Laboratory data

Q: What ordered moment has been measured for NdMn2O5 (Mn3+ site, helical order, for Mn, 1.5 K)?
A: 2.9 μB.

Q: What ordered moment has been measured for MnBi (low-temperature phase (LTP), low temperature, approximate, for Mn)?
A: 3.8 μB.

Q: What ordered moment has been measured for FePd3 (Pm-3m, Cu3Au type, for Pd)?
A: 0.5 μB.

Q: What ordered moment has been measured for ErAu2 (I4/mmm, for Er)?
A: 9.2 μB.